Calculations on hafnium monosilicide (space group Cmmm) with LAK yield a conventional cell volume (Z = 2) of 71.66 Å³.
Calculations on SnHfO₄ (space group P2₁/c) with DFT-PBE yield a conventional cell volume of 155.1 Å³ and a number of formula units Z of 2.
With DFT (LDA), we obtain for SnPd₃Mg₂ (space group P-3m1) a conventional cell volume (Z = 1) of 94.92 Å³.
With DFT-r2SCAN, we obtain for Fe₈Ti₃Y (space group R3m) a conventional cell volume (hexagonal axes) of 509.8 Å³ and a number of atoms in the cell of 36.
Calculations on Al₂InP₃ (space group P3m1) with DFT-PBEsol yield a conventional cell volume of 132.1 Å³ and a number of formula units Z of 1.
With SevenNet-l3i5 (machine-learned potential), we obtain for gadolinium scandate (space group P3m1) a conventional cell volume (5 atoms) of 65.00 Å³.
Calculations on BiIn₂Se (space group Fddd) with PET-OMat-S (machine-learned potential) yield a conventional cell volume (Z = 8) of 925.9 Å³.
Calculations on KPuO₅P (space group C2/c) with r2SCAN+U yield a conventional cell volume (32 atoms) of 490.9 Å³.
Calculations on AuCaBaO₂Cl (space group P2/m) with HISS yield a conventional cell volume (12 atoms) of 268.0 Å³.
Calculations on beta-cristobalite SiO2 (space group I-42d) with DFT-PBEsol yield a conventional cell volume of 181.6 Å³ and a number of atoms in the cell of 12.
With SevenNet-0 (machine-learned potential), we obtain for BeRuSi (space group Fmm2) a conventional cell volume of 137.4 Å³ and a number of atoms in the cell of 12.
Calculations on FeCoHoCl₇ (space group C2/m) with r2SCAN+U+rVV10 yield a conventional cell volume (Z = 4) of 901.6 Å³.